DFT-PBE gives MnCo2Au (space group Pmm2) a volume of the conventional unit cell of 53.99 Å³ and a number of formula units Z of 1.

vdW-DF-C09 predicts that lithium strontium silver oxide (LiSr2AgO4) (space group P4/mmm) has a volume of the conventional unit cell of 110.3 Å³ and a number of atoms in the cell of 8.

DFT (LDA) predicts that Cu2ZnSiSe4 (space group I-42m) has a volume of the conventional unit cell (16 atoms) of 322.3 Å³.

EAM (force field) gives intermetallic CuAl3 (space group P4/mmm) a volume of the conventional unit cell (4 atoms) of 62.20 Å³.

PBE0 gives ordered Sr0.75Ca0.25O (space group Pm-3m) a volume of the conventional unit cell of 130.8 Å³ and a number of atoms in the cell of 8.

HSEsol gives Mg8Hg8Cd16TeSe31 (space group Cm) a volume of the conventional unit cell of 3552 Å³, a number of formula units Z of 2 and a volume per atom of 27.75 Å³.

SevenNet-0 (machine-learned potential) predicts that ZrHfO4 (space group C2) has a volume of the conventional unit cell of 726.6 Å³, a number of formula units Z of 4 and a volume per atom of 30.27 Å³.

PBE+D3(BJ) predicts that bismuth tantalum sulfide (BiTaS4) (space group P-6m2) has a volume of the conventional unit cell (Z = 1) of 127.7 Å³.

DFT-PBEsol predicts that Heusler LiPd2Ge has a volume of the conventional unit cell of 215.9 Å³ and a number of atoms in the cell of 16.

DFT-r2SCAN predicts that intermetallic Ba3Ag4Au4 (space group Immm) has a volume of the conventional unit cell (Z = 2) of 594.7 Å³.

DFT-r2SCAN predicts that SnTe3 (space group P4/mmm) has a volume of the conventional unit cell (4 atoms) of 129.5 Å³.

DFT-r2SCAN predicts that intermetallic Sc2Co3Ga (space group P63/mmc) has a volume of the conventional unit cell of 349.2 Å³ and a number of atoms in the cell of 24.

DFT-r2SCAN predicts that tantalum osmium silicide (Ta2Os3Si) (space group P63/mmc) has a volume of the conventional unit cell (Z = 2) of 182.5 Å³.

r²SCAN+U+rVV10 predicts that NiMo2O7 (space group P21/c) has a volume of the conventional unit cell (40 atoms) of 468.4 Å³.

AM05 predicts that intermetallic TiPtCuAl (space group F-43m) has a volume of the conventional unit cell (Z = 4) of 225.1 Å³.

DFT-PBEsol gives Ta2WN3 (space group P-62c) a volume of the conventional unit cell (Z = 2) of 132.5 Å³.